DFT results

## tetragonal BiLa2CaN (P4/mmm, tetragonal)
r2SCAN+rVV10 results
plasma frequency: 4.32 eV
rms Fermi velocity: 5.32 ×10⁵ m/s
resistivity times mean free path: 14.8 ×10⁻¹⁶ Ω m²
lowest plasma frequency: 4.25 eV
highest plasma frequency: 4.45 eV
resistivity times mean free path along best axis: 14.1 ×10⁻¹⁶ Ω m²

## trigonal BaSb2O6 (P-31m, trigonal), at T = 300 K
r2SCAN results
lattice thermal conductivity: 8.3 W/(m K)
isotopically pure lattice thermal conductivity: 8.4 W/(m K)
lattice thermal conductivity in 100 nm grains: 6.1 W/(m K)
lattice thermal diffusivity: 4.3 mm²/s
isochoric heat capacity: 1.96 MJ/(m³ K)
heat capacity weighted anharmonic linewidth percent of frequency: 0.93

## trigonal Zn2Cu2MgSr (P-3m1, trigonal)
r2SCAN results
quadrupole coupling size (Mg): 5.14 MHz
highest NQR line (Mg): 1.54 MHz
field gradient Vzz (Cu): 2.22 ×10²¹ V/m²
field gradient's asymmetry (Cu): 0.00
quadrupole coupling size (Cu): 11.8 MHz
highest NQR line (Cu): 5.91 MHz

## tetragonal HfSbAs (P4/nmm, tetragonal)
r2SCAN results
plasma frequency: 4.83 eV
rms Fermi velocity: 6.86 ×10⁵ m/s
resistivity times mean free path: 15.8 ×10⁻¹⁶ Ω m²
lowest plasma frequency: 2.56 eV
highest plasma frequency: 5.63 eV
resistivity times mean free path along best axis: 11.9 ×10⁻¹⁶ Ω m²

## triclinic V2BaO2F8 (P-1, triclinic)
HSE06 results
electronic permittivity: 2.61
refractive index: 1.62
birefringence: 0.055
reflectance below the gap: 0.055
electronic polarisability: 14.2 Å³ per formula unit

## triclinic C28H26N4O6 (P-1, triclinic)
r2SCAN+rVV10 results
formation energy: -0.13 eV per atom

## monoclinic PuLi2Na3O6 (C2/m, monoclinic)
r2SCAN results
effective density of valence states at 300 K: 3e+20 per cm³
distance to the next valence band of its spin: 0.07 eV
distance to the valence top of the other spin: 0.12 eV

## triclinic NbLi8O6 (P-1, triclinic)
r2SCAN results
electron mass (along a): 2.6 m_e
electron mass (at 10° from the normal to the ab plane): 37 m_e

## rhombohedral VAu3SSe3 (R3m, rhombohedral)
HSE06 results
elastic constant C33: 54.67 GPa
elastic constant C44: 18.10 GPa
Poisson's ratio (Hill average): 0.295
longitudinal speed of sound in a polycrystal: 2.802 km/s
transverse speed of sound in a polycrystal: 1.510 km/s
elastic Debye temperature: 167.1 K

## tetragonal Pd4Ti2HfSb4 (I-42m, tetragonal), valence-band holes
r2SCAN + SOC results
remark: The undoped crystal's own electrons and holes change the coefficient by 10 μV/K or more up to 10¹⁸ per cm³ at 600 K and up to 10¹⁹ at 900 K, and the second set's often at heavier doping and lower temperature too. Those values hang on the gap, and on giving electrons and holes the same relaxation time
highest power factor over relaxation time (300 K): 23 ×10¹⁰ W/(m K² s)
highest power factor over relaxation time (600 K): 49 ×10¹⁰ W/(m K² s)
highest power factor over relaxation time (900 K): 64 ×10¹⁰ W/(m K² s)

## monoclinic Sn5Se7 (C2/m, monoclinic)
r2SCAN + SOC results
remark: The undoped crystal's own electrons and holes change the coefficient by 10 μV/K or more up to 10²⁰ per cm³ at 300 K, up to 10²¹ at 600 K and up to 10²¹ at 900 K, and the second set's often at heavier doping and lower temperature too. Those values, of which some even have their sign reversed, hang on the overlap, and on giving electrons and holes the same relaxation time. r2SCAN can close a real gap. HSE06 gives these bands no gap
undoped Seebeck coefficient (best conducting, 300 K): 4 μV/K
undoped Seebeck coefficient (best conducting, 600 K): 20 μV/K
undoped Seebeck coefficient (best conducting, 900 K): 27 μV/K

## monoclinic Pb8AgCuAu2Ni4 (C2/m, monoclinic), under an applied pressure of 2 GPa
optB88-vdW results
density of states within about 0.4 eV of the Fermi level: 0.528 states/eV per atom